At the r²SCAN level, Cu3AuAl2 (I41/amd, No. 141) shows an energy above hull of 31 meV/atom, a cohesive energy of 3.96 eV/atom, a states at Fermi level of 0.19 per eV per atom, an unenhanced Sommerfeld coefficient of 2.70 mJ/(mol K²), a density of 9.11 g/cm³ and a formation energy with spin-orbit coupling of -0.254 eV/atom.
At the r2SCAN, harmonic, at constant volume level, NbGe2 (P6222) shows a harmonic heat capacity at 298 K by r2SCAN of 70.2 J/(mol K).
According to r²SCAN, NdIr3B2 (P6/mmm, No. 191) (remark: 4f levels left out) has an energy above hull of 31 meV/atom, a states at Fermi level of 0.36 per eV per atom, an unenhanced Sommerfeld coefficient of 5.04 mJ/(mol K²), a density of 14.99 g/cm³ and a formation energy with spin-orbit coupling of -0.687 eV/atom.
At the r²SCAN level, Ag2Ga3Al4 (C2/m) shows an energy above hull of 83 meV/atom, a cohesive energy of 3.12 eV/atom, a states at Fermi level of 0.33 per eV per atom, an unenhanced Sommerfeld coefficient of 6.93 mJ/(mol K²) and a density of 5.91 g/cm³.
According to r²SCAN, NiRhGaAl (Pmmm, No. 47) has an energy above hull of 100 meV/atom, a cohesive energy of 4.82 eV/atom, a states at Fermi level of 0.42 per eV per atom, an unenhanced Sommerfeld coefficient of 3.92 mJ/(mol K²) and a density of 8.43 g/cm³.
According to r²SCAN, Ca3Rh2Ga4 (C2/m, No. 12) has an energy above hull of 48 meV/atom, a cohesive energy of 3.83 eV/atom, a states at Fermi level of 0.48 per eV per atom, an unenhanced Sommerfeld coefficient of 10.26 mJ/(mol K²) and a density of 5.31 g/cm³.
At the r²SCAN level, ullmannite-type PdSbS shows an isochoric heat capacity (50 K) of 21.6 J/(mol K), an isochoric heat capacity (100 K) of 47.7 J/(mol K), an isochoric heat capacity (200 K) of 65.7 J/(mol K), an isochoric heat capacity (298 K) of 70.5 J/(mol K), an isochoric heat capacity (600 K) of 73.8 J/(mol K) and an isochoric heat capacity (1000 K) of 74.4 J/(mol K).
At the r²SCAN level, Y10Mg3Ru (P63/mmc, No. 194) shows an energy above hull of 18 meV/atom, a cohesive energy of 3.89 eV/atom, a states at Fermi level of 0.91 per eV per atom, an unenhanced Sommerfeld coefficient of 30.0 mJ/(mol K²) and a density of 4.28 g/cm³.
At the r²SCAN level, ZrTi2Cu2Zn2 (C2/m, No. 12) shows an energy above hull of 96 meV/atom, a cohesive energy of 3.83 eV/atom, a states at Fermi level of 0.60 per eV per atom, an unenhanced Sommerfeld coefficient of 9.80 mJ/(mol K²) and a density of 6.86 g/cm³.
At the r2SCAN+rVV10 level, Ho6RhBi2 (P-62m, No. 189) shows a vibrational entropy (50 K) of 86.4 J/(mol K), a vibrational entropy (100 K) of 203.4 J/(mol K), a vibrational entropy (200 K) of 347.4 J/(mol K), a vibrational entropy (298 K) of 434.7 J/(mol K), a vibrational entropy (600 K) of 590.4 J/(mol K) and a vibrational entropy (1000 K) of 704.7 J/(mol K).
At the r²SCAN level, Sr2AgAl7 (P4mm, No. 99) shows an energy above hull of 0.0 meV/atom, a cohesive energy of 3.45 eV/atom, a states at Fermi level of 0.23 per eV per atom, an unenhanced Sommerfeld coefficient of 5.3 mJ/(mol K²) and a density of 3.58 g/cm³.
According to PBEsol+DMFT, Co3PdNi (Cmcm, No. 63) has an electronic heat capacity coefficient γ of 81.85 mJ/(mol K²).
At the r²SCAN level, Rh4PdZn5 (P4/mmm) shows an energy above hull of 1 meV/atom, a cohesive energy of 3.81 eV/atom, a states at Fermi level of 0.36 per eV per atom, an unenhanced Sommerfeld coefficient of 8.5 mJ/(mol K²) and a density of 10.47 g/cm³.
At the PBEsol+DMFT level, HfCoGa2 (Cmcm, No. 63) shows an electronic heat capacity coefficient γ of 4.588 mJ/(mol K²).
At the PET-MAD, harmonic, on a structure that the potential relaxed and DFT didn't level, Y2NiBi4 (P-4m2, No. 115) shows a ratio of the lowest phonon gap's upper edge to its lower (1 if there is no gap) by a learned potential of 1.05, a zero-point energy by a learned potential of 17.4 meV per atom and a vibrational entropy at 298 K by a learned potential of 335.3 J/(mol K).
According to r²SCAN, rocksalt hafnium(III) nitride (HfN) (Fm-3m, No. 225) has a specific heat at 300 K of 0.213 J/(g K) and an electrons part of heat capacity of 0.4 J/(mol K).